PET-MAD-S 1.6 (machine-learned potential) gives Hf3NbSe8 (C2/m) a unit cell volume (24 atoms) of 592.0 Å³. PET-MAD-S 1.6 (machine-learned potential) predicts that InTi3Zr3Hf (P3m1) has a cell volume V of 332.6 Å³ and a number of atoms in the cell of 16.